crystal, space group, case, functional, remark, result
Cu3TaSe4(110) (P-43m)/Cu2CdSnTe4(101) (I-42m) stack, -, -, r²SCAN+rVV10, -, shortest distance across 2.43 Å
GeNb2Te4, "P2_1/c, #14", "arsenic on the tellurium site, site 4e, (x, y, z) = (0.06, 0.01, 0.38), μ limit with the lowest defect E_form", r²SCAN+rVV10 with HSE06 band edges, -, formation energy with Fermi level at valence band top (charge 0) 0.62 eV; formation energy with Fermi level at valence band top (charge -1) 0.65 eV
ordered Mg0.5Zn0.5Se, "P-4m2, #115", aluminum on the magnesium site, HSE06 hybrid DFT, further charges may be stable, transition level above valence band (+1/0) 2.90 eV; transition level below conduction band (+1/0) 0.04 eV
KPrTe2, R-3m, -, r²SCAN+rVV10, -, electron mass (in the ab plane) 0.41 m_e; electron mass (along c) 0.70 m_e
Li3YSc2Se6, "C2/m, #12", -, r2SCAN meta-GGA, -, volume 21.5 Å³/atom
Mg2InPN4, Pmn21, -, r2SCAN meta-GGA, -, volume 11.9 Å³/atom
Sr6ZrO8, "Fm-3m, #225", "chlorine on the oxygen site, crystallographic site 24e, x/a = 0.21, y/b = 0, z/c = 0", r²SCAN with HSE06 band edges, further charges may be stable, emission width at 300 K (hole capture at charge 0) 0.69 eV
HfPtZn, "P-62m, #189", -, r2SCAN meta-GGA, -, mean Bader basin volume (Hf) 13.5 Å³; mean Bader basin volume (Pt) 23.8 Å³; mean Bader basin volume (Zn) 13.8 Å³
Ta2RuPtSn2, I-42d, -, r2SCAN meta-GGA, -, largest shear thickness coupling k2 3.5 %; largest clamped film e31f 0.99 C/m²; largest harvesting figure 3.9 GPa
Sc2IrGa3, "Fmmm, #69", -, r2SCAN meta-GGA, -, reflectance (450 nm) 52 %; reflectance (550 nm) 55 %; reflectance (633 nm) 54 %; reflectance (650 nm) 53 %
UPt4Cd, "F-43m, #216", -, MS1, not the ground state, volume 17.4 Å³/atom
MnIn31As31Te, "R3m, #160", -, r²SCAN+rVV10, -, energy of formation -0.36 eV/atom
ordered Cd0.2Zn0.8Se0.8S0.2, "Imm2, #44", "missing zinc atom, Wyckoff 4d, x = 0, y = 0.2, z = 0.02, most favourable chemical potentials for this defect", r²SCAN with HSE06 band edges, further charges may be stable, formation energy with Fermi level at valence band top (charge +2) 1.48 eV; formation energy with Fermi level at valence band top (charge 0) 2.23 eV; formation energy with Fermi level at valence band top (charge -1) 2.53 eV; formation energy with Fermi level at valence band top (charge -2) 3.61 eV
ThMn4Sb12, "Im-3, #204", -, r2SCAN meta-GGA, -, largest atomic moment 3.44 μB; magnetisation 0.00 T; size of the spin polarisation at Fermi level 0.00 %; lead of parallel spins over the best other order -24 meV per magnetic atom
LBO (LiB3O5), Pna21, electrons, r²SCAN + spin-orbit coupling, -, Seebeck coefficient at 300 K (doping 1e+18 per cm³) -491 μV/K; Seebeck coefficient at 300 K (doping 1e+19 per cm³) -300 μV/K; Seebeck coefficient at 300 K (doping 1e+20 per cm³) -162 μV/K; Seebeck coefficient at 300 K (doping 1e+21 per cm³) -96 μV/K
SmAlGe, I41md, -, r2SCAN meta-GGA, -, resistivity times mean free path along worst axis 286 ×10⁻¹⁶ Ω m²
CaFeV(P2O7)2, "P1, #1", -, r²SCAN+U, -, electron density of states mass 20 m_e; effective density of conduction states at 300 K 2.2e+21 per cm³; distance to the next conduction band of its spin 0.00 eV; distance to the conduction bottom of the other spin 1.62 eV; hole mass 15 m_e; hole density of states mass 8.2 m_e
indium monochloride, "Cmcm, #63", -, r²SCAN+rVV10, -, bulk modulus 21 GPa
gold, "R-3m, #166", -, r2SCAN meta-GGA, -, energy of formation 0.00 eV/atom
silver diphosphide, "P2_1/c, #14", n-type carriers, r²SCAN + spin-orbit coupling, "The undoped crystal's own electrons and holes change the coefficient by 10 μV/K or more up to 10¹⁸ per cm³ at 900 K, and the second set's often at heavier doping and lower temperature too. Those values hang on the gap, and on giving electrons and holes the same relaxation time. r2SCAN usually makes a gap too narrow. HSE06 gives these bands a gap of 1.23 eV", highest power factor over relaxation time (300 K) 14 ×10¹⁰ W/(m K² s); highest power factor over relaxation time (600 K) 39 ×10¹⁰ W/(m K² s); highest power factor over relaxation time (900 K) 67 ×10¹⁰ W/(m K² s)
AgAuBi, "P4/nmm, #129", -, r2SCAN meta-GGA, -, "electrons per atom (filled shells, Ag 4d) 9.9; band centre from the Fermi level (filled shells, Ag 4d) -4.80 eV; electrons per atom (filled shells, Au 5d) 9.7; band centre from the Fermi level (filled shells, Au 5d) -4.65 eV; electrons per atom (filled shells, Bi 6s) 1.9; band centre from the Fermi level (filled shells, Bi 6s) -11.06 eV"
Na2Cu(AsO4)(CO3), "P2_1/m, #11", -, r²SCAN shifted to the HSE06 gap, -, refractive index at 589 nm (at 13° from a) 1.90; refractive index at 589 nm (at 13° from c) 2.37; refractive index at 589 nm (at 7° from b) 2.39
MgNiIn, "Pnma, #62", "(010) facet, 6.4 Å thick", HSE03, -, work function 3.85 eV
CdGaAsS, "R3m, #160", "nitrogen on the sulfur site, in the growth limit that most favours this defect", r²SCAN with HSE06 band edges, -, formation energy with Fermi level in mid gap 1.78 eV
caesium tetrachlorogallate, "Pnma, #62", -, r²SCAN and r²SCAN+rVV10, -, electronic permittivity 2.58; refractive index 1.61; birefringence 0.008; reflectance below the gap 0.054; electronic polarisability 15.5 Å³ per formula unit; highest polar longitudinal frequency 405 cm-1
Ba6SrZr(BO3)6, "R-3, #148", T/K = 300, r2SCAN meta-GGA, -, lattice thermal conductivity 1.5 W/(m K); isotopically pure lattice thermal conductivity 1.5 W/(m K); lattice thermal conductivity in 100 nm grains 1.2 W/(m K); lattice thermal diffusivity 0.74 mm²/s; isochoric heat capacity 1.97 MJ/(m³ K); heat capacity weighted anharmonic linewidth percent of frequency 3.0
Mg6Ga5Sn, "Immm, #71", -, r2SCAN meta-GGA, -, mean Bader charge (Mg) 1.51 e; mean Bader charge (Ga) -1.50 e; mean Bader charge (Sn) -1.60 e
La11Y5O24, "C2, #5", -, r2SCAN meta-GGA, -, elastic constant (C46) -0.4 GPa
Bi2MgTe4, "R-3m, #166", -, r²SCAN + spin-orbit coupling, "The undoped crystal's own electrons and holes change the coefficient by 10 μV/K or more up to 10¹⁹ per cm³ at 600 K and up to 10²⁰ at 900 K, and the second set's often at heavier doping and lower temperature too. Those values, of which some even have their sign reversed, hang on the gap, and on giving electrons and holes the same relaxation time. r2SCAN usually makes a gap too narrow. HSE06 gives these bands a gap of 0.32 eV", undoped carriers of each sign (300 K) 5.3e+16 per cm³; undoped carriers of each sign (600 K) 2.2e+18 per cm³; undoped carriers of each sign (900 K) 1.1e+19 per cm³
Ti2Co4CuRh, "P4/mmm, #123", under 5 GPa pressure, DFT (PBEsol), -, change in volume -2.104 %
YPtAl5, "P4/mmm, #123", -, r2SCAN meta-GGA, "metallic, and in good metals electrons carry most of the heat", bulk over shear modulus 1.50; longitudinal sound speed 5.96 km/s; transverse sound speed 3.54 km/s; mean sound speed 3.92 km/s; Debye temperature 443 K; minimum lattice thermal conductivity 1.0 W/(m K)
CaV(AsO4)2, "C2/m, #12", -, r²SCAN+U shifted to the HSE06 gap, -, refractive index at long wavelengths 1.90; electronic permittivity 3.62; refractive index at 589 nm 1.96; birefringence at long wavelengths 0.105; birefringence at 589 nm 0.123; Abbe number 22